First-principles data

With r²SCAN, we obtain for Y2TaCo2 in #71 a cell volume (10 atoms) of 194.0 Å³. With r²SCAN, we obtain for Y2Ir3Ge5 in #72 a cell volume of 717.6 Å³ and a number of atoms in the cell of 40. Calculations on AuAg2Pd in #187 with PET-OMat-S (machine-learned potential) yield a cell volume of 68.61 Å³ and a number of atoms in the cell of 4. Calculations on Ag2CuAl2 in I4/mmm with vdW-DF3-opt1 yield a cell volume (10 atoms) of 153.8 Å³. With r²SCAN, we obtain for Rb2K2Ag2AsP in #6 a cell volume (8 atoms) of 244.2 Å³ and a volume per atom of 30.52 Å³. Calculations on Sr2Pt3ZnSb4 in P-4m2 with r²SCAN yield a cell volume of 235.8 Å³ and a number of atoms in the cell of 10. With EAM (force field), we obtain for Ti6MoCu in #139 (remark: doubtful: it relaxed to a cell whose proportions differ from the given one's by over 8%) a cell volume (16 atoms) of 268.7 Å³. Calculations on CsAu3PCl in #156 with r2SCAN+D3(BJ) (remark: doubtful: it relaxed to a cell whose proportions differ from the given one's by over 8%) yield a cell volume (Z = 1) of 170.1 Å³ and a volume per atom of 28.34 Å³. With GGA-PBE, we obtain for wurtzite InSb a cell volume of 146.1 Å³ and a number of formula units Z of 2. With LDA, we obtain for chalcopyrite CuGaSe2 a cell volume of 337.7 Å³ and a number of atoms in the cell of 16. Calculations on CdLuNO in #51 with r²SCAN yield a cell volume of 122.0 Å³, a number of formula units Z of 2 and a volume per atom of 15.25 Å³. Calculations on BaLa2F8 in #12 with r²SCAN yield a cell volume of 352.0 Å³ and a number of formula units Z of 2. Calculations on K2NaTlCl6 in P21/c with r2SCAN+rVV10 yield a cell volume of 538.2 Å³ and a number of formula units Z of 2. Calculations on CaNi2SiAs in #107 with HSE yield a cell volume of 155.6 Å³ and a number of atoms in the cell of 10. With PET-OMAD-S (machine-learned potential), we obtain for MgZnSe2 in #156 a cell volume of 96.97 Å³ and a number of formula units Z of 1. With SevenNet-0 (machine-learned potential), we obtain for Pb4GeSn3 in Cmm2 a cell volume (16 atoms) of 621.8 Å³.